[r2SCAN] YScCF2 in P3m1, at 300 K: lattice component of thermal conductivity (κl) = 4.8 W/m-K, phonon thermal conductivity of the isotopically pure crystal = 4.8 W/m-K, phonon thermal conductivity for a grain size of 100 nm = 3.8 W/m-K, thermal diffusivity due to phonons = 1.9 mm²/s, CV per unit volume = 2.60 MJ/(m³ K), Cv-weighted anharmonic phonon linewidth as % of frequency = 3.4
[r2SCAN] NaErS2O8 in P21/m, no. 11, at T = 300 K: lattice contribution to the thermal conductivity parallel to a = 2.1 W/m-K, κph ∥ b = 2.1 W/m-K, κL along c = 0.95 W/m-K
[r2SCAN+rVV10] ordered SrSe0.25S0.75 in C2/m, no. 12, at T = 600 K: lattice component of thermal conductivity (κl) = 3.6 W/m-K, phonon thermal conductivity of the isotopically pure crystal = 3.6 W/m-K, phonon thermal conductivity for a grain size of 100 nm = 2.6 W/m-K, thermal diffusivity due to phonons = 2.4 mm²/s, CV per unit volume = 1.46 MJ/(m³ K), Cv-weighted anharmonic phonon linewidth as % of frequency = 2.6
[r2SCAN] MgO in R-3m, no. 166, at T = 600 K: lattice contribution to the thermal conductivity parallel to a = 11 W/m-K, κph ∥ b = 11 W/m-K, κL along c = 7.9 W/m-K
[r2SCAN] Cr5B3 in I4/mcm, no. 140, at T = 300 K (remark: metallic, and in good metals electrons carry most of the heat; the lattice part leaves out scattering by electrons, so may be too high): lattice component of thermal conductivity (κl) = 53 W/m-K, phonon thermal conductivity of the isotopically pure crystal = 58 W/m-K, phonon thermal conductivity for a grain size of 100 nm = 22 W/m-K, thermal diffusivity due to phonons = 16 mm²/s, CV per unit volume = 3.38 MJ/(m³ K), Cv-weighted anharmonic phonon linewidth as % of frequency = 0.31 [experiment: thermal conductivity 15.8 W/(m K) (Cr5B3 type)]
[r2SCAN+U] V2LuO6 in P-1, no. 2, at T = 600 K: lattice contribution to the thermal conductivity parallel to a = 2.4 W/m-K, κph ∥ b = 2.3 W/m-K, κL along c = 3.2 W/m-K
[r2SCAN] Ga2BiS4 in P4/nnc, no. 126, at T = 300 K: lattice contribution to the thermal conductivity parallel to a = 3.2 W/m-K, κph ∥ b = 3.2 W/m-K, κL along c = 7.4 W/m-K
[r2SCAN] OsSr3LiO6 in R-3c, no. 167, at T = 300 K: lattice component of thermal conductivity (κl) = 3.2 W/m-K, phonon thermal conductivity of the isotopically pure crystal = 3.2 W/m-K, phonon thermal conductivity for a grain size of 100 nm = 2.5 W/m-K, thermal diffusivity due to phonons = 1.3 mm²/s, CV per unit volume = 2.51 MJ/(m³ K), Cv-weighted anharmonic phonon linewidth as % of frequency = 4.6
[r2SCAN+U] Mn2HPO3F2 in Pnma, no. 62, at T = 600 K: lattice contribution to the thermal conductivity parallel to a = 1.9 W/m-K, κph ∥ b = 2.2 W/m-K, κL along c = 1.8 W/m-K
[r2SCAN+rVV10] BaN in C2/m, no. 12, at T = 300 K: lattice contribution to the thermal conductivity parallel to a = 1.9 W/m-K, κph ∥ b = 3.1 W/m-K, κL along c = 2.1 W/m-K
[r2SCAN] PbCl2-type ThS2, at T = 600 K: lattice component of thermal conductivity (κl) = 1.3 W/m-K, phonon thermal conductivity of the isotopically pure crystal = 1.3 W/m-K, phonon thermal conductivity for a grain size of 100 nm = 1.1 W/m-K, thermal diffusivity due to phonons = 0.72 mm²/s, CV per unit volume = 1.79 MJ/(m³ K), Cv-weighted anharmonic phonon linewidth as % of frequency = 4.8
[r2SCAN] W2LuLiO8 in P2/c, no. 13, at T = 600 K: lattice contribution to the thermal conductivity parallel to a = 1.9 W/m-K, κph ∥ b = 1.2 W/m-K, κL along c = 1.6 W/m-K
[r2SCAN+U] BiCo2BP2O10 in P21/m, at 600 K: lattice contribution to the thermal conductivity parallel to a = 1.9 W/m-K, κph ∥ b = 2.0 W/m-K, κL along c = 2.0 W/m-K
[r2SCAN] Ga4CO4 in Cmc21, at 600 K: lattice component of thermal conductivity (κl) = 8.5 W/m-K, phonon thermal conductivity of the isotopically pure crystal = 8.5 W/m-K, phonon thermal conductivity for a grain size of 100 nm = 4.8 W/m-K, thermal diffusivity due to phonons = 3.1 mm²/s, CV per unit volume = 2.78 MJ/(m³ K), Cv-weighted anharmonic phonon linewidth as % of frequency = 1.9
[r2SCAN] Y2O2CN2 in P-3m1, no. 164, at T = 600 K: lattice component of thermal conductivity (κl) = 4.5 W/m-K, phonon thermal conductivity of the isotopically pure crystal = 4.5 W/m-K, phonon thermal conductivity for a grain size of 100 nm = 3.8 W/m-K, thermal diffusivity due to phonons = 1.7 mm²/s, CV per unit volume = 2.61 MJ/(m³ K), Cv-weighted anharmonic phonon linewidth as % of frequency = 6.0
[r2SCAN+U] PdCoTeO6 in P-31c, no. 163, at T = 300 K: lattice contribution to the thermal conductivity parallel to a = 17 W/m-K, κph ∥ b = 17 W/m-K, κL along c = 8.3 W/m-K
[r2SCAN] Hg2SrO2Cl2 in P21/c, no. 14, at T = 300 K: lattice component of thermal conductivity (κl) = 1.1 W/m-K, phonon thermal conductivity of the isotopically pure crystal = 1.1 W/m-K, phonon thermal conductivity for a grain size of 100 nm = 0.84 W/m-K, thermal diffusivity due to phonons = 0.59 mm²/s, CV per unit volume = 1.81 MJ/(m³ K), Cv-weighted anharmonic phonon linewidth as % of frequency = 3.1
[r2SCAN] WZn2SrN4 in I-42m, no. 121, at T = 300 K: lattice contribution to the thermal conductivity parallel to a = 7.9 W/m-K, κph ∥ b = 7.9 W/m-K, κL along c = 5.2 W/m-K
[r2SCAN+U] VMnF4 in Cmmm, no. 65, at T = 300 K: lattice contribution to the thermal conductivity parallel to a = 7.1 W/m-K, κph ∥ b = 7.8 W/m-K, κL along c = 14 W/m-K
[r2SCAN+rVV10] SnN2H4F2 in C2/m, no. 12, at T = 300 K: lattice contribution to the thermal conductivity parallel to a = 4.6 W/m-K, κL along c = 3.0 W/m-K
[r2SCAN] marcasite LiO2, at T = 300 K: lattice contribution to the thermal conductivity parallel to a = 5.2 W/m-K, κph ∥ b = 6.8 W/m-K, κL along c = 3.7 W/m-K
[r2SCAN] TiPdMnSe4 in Cm, no. 8, at T = 300 K (remark: metallic, and in good metals electrons carry most of the heat; the lattice part leaves out scattering by electrons, so may be too high): lattice component of thermal conductivity (κl) = 1.1 W/m-K, phonon thermal conductivity of the isotopically pure crystal = 1.1 W/m-K, phonon thermal conductivity for a grain size of 100 nm = 0.92 W/m-K, thermal diffusivity due to phonons = 0.54 mm²/s, CV per unit volume = 1.96 MJ/(m³ K), Cv-weighted anharmonic phonon linewidth as % of frequency = 4.6
[r2SCAN] MnB4 in Pnnm, no. 58, at T = 600 K (remark: metallic, and in good metals electrons carry most of the heat; by PBEsol, their part is 20 W/(m K) at 300 K; the lattice part leaves out scattering by electrons, so may be too high): lattice component of thermal conductivity (κl) = 27 W/m-K, phonon thermal conductivity of the isotopically pure crystal = 28 W/m-K, phonon thermal conductivity for a grain size of 100 nm = 18 W/m-K, thermal diffusivity due to phonons = 5.5 mm²/s, CV per unit volume = 4.85 MJ/(m³ K), Cv-weighted anharmonic phonon linewidth as % of frequency = 0.97
[r2SCAN+rVV10] CuYBaSe3 in Cmcm, no. 63, at T = 600 K: lattice component of thermal conductivity (κl) = 1.1 W/m-K, phonon thermal conductivity of the isotopically pure crystal = 1.2 W/m-K, phonon thermal conductivity for a grain size of 100 nm = 0.98 W/m-K, thermal diffusivity due to phonons = 0.71 mm²/s, CV per unit volume = 1.61 MJ/(m³ K), Cv-weighted anharmonic phonon linewidth as % of frequency = 5.5